W-Fe-Ni-Ir compound WFeNiIr (I-4m2); r2SCAN; unscreened plasma frequency: 4.42 eV; root-mean-square Fermi velocity: 4.56 ×10⁵ m/s; bulk resistivity × electron mean free path: 12.6 ×10⁻¹⁶ Ω m²; minimum plasma frequency: 3.98 eV; maximum Drude plasma frequency: 4.62 eV; best-axis ρλ: 11.7 ×10⁻¹⁶ Ω m²
Ag-Au-Al compound AgAuAl (Cmcm); r2SCAN; unscreened plasma frequency: 7.53 eV; root-mean-square Fermi velocity: 12.6 ×10⁵ m/s; bulk resistivity × electron mean free path: 11.3 ×10⁻¹⁶ Ω m²; minimum plasma frequency: 6.85 eV; maximum Drude plasma frequency: 7.88 eV; best-axis ρλ: 10.1 ×10⁻¹⁶ Ω m²
yttrium manganese selenide YMn4Se8 (R-3m); r2SCAN; unscreened plasma frequency: 2.01 eV; root-mean-square Fermi velocity: 3.23 ×10⁵ m/s; bulk resistivity × electron mean free path: 42.2 ×10⁻¹⁶ Ω m²; minimum plasma frequency: 1.66 eV; maximum Drude plasma frequency: 2.16 eV; best-axis ρλ: 37.7 ×10⁻¹⁶ Ω m²
Ba-Au-Sn compound Ba2Au3Sn (Pmm2); r2SCAN; unscreened plasma frequency: 3.43 eV; root-mean-square Fermi velocity: 6.05 ×10⁵ m/s; bulk resistivity × electron mean free path: 26.6 ×10⁻¹⁶ Ω m²; minimum plasma frequency: 2.80 eV; maximum Drude plasma frequency: 3.80 eV; best-axis ρλ: 22.9 ×10⁻¹⁶ Ω m²
Mg-Pt-Ga compound Mg6PtGa (I4/mmm); r2SCAN; unscreened plasma frequency: 6.35 eV; root-mean-square Fermi velocity: 10.1 ×10⁵ m/s; bulk resistivity × electron mean free path: 13.0 ×10⁻¹⁶ Ω m²; minimum plasma frequency: 4.62 eV; maximum Drude plasma frequency: 7.06 eV; best-axis ρλ: 10.9 ×10⁻¹⁶ Ω m²
ruthenium molybdenum silicide Ru2MoSi (P4/mmm); r2SCAN; unscreened plasma frequency: 6.27 eV; root-mean-square Fermi velocity: 6.26 ×10⁵ m/s; bulk resistivity × electron mean free path: 8.42 ×10⁻¹⁶ Ω m²; minimum plasma frequency: 4.05 eV; maximum Drude plasma frequency: 7.13 eV; best-axis ρλ: 6.58 ×10⁻¹⁶ Ω m²
Sc-Ni-Cu compound Sc2NiCu (P4/mmm); r2SCAN; unscreened plasma frequency: 5.84 eV; root-mean-square Fermi velocity: 5.41 ×10⁵ m/s; bulk resistivity × electron mean free path: 8.09 ×10⁻¹⁶ Ω m²; minimum plasma frequency: 5.77 eV; maximum Drude plasma frequency: 5.88 eV; best-axis ρλ: 8.04 ×10⁻¹⁶ Ω m²
La2MgGa (Cmcm); r2SCAN; unscreened plasma frequency: 2.80 eV; root-mean-square Fermi velocity: 3.39 ×10⁵ m/s; bulk resistivity × electron mean free path: 22.3 ×10⁻¹⁶ Ω m²; minimum plasma frequency: 1.96 eV; maximum Drude plasma frequency: 3.24 eV; best-axis ρλ: 17.0 ×10⁻¹⁶ Ω m²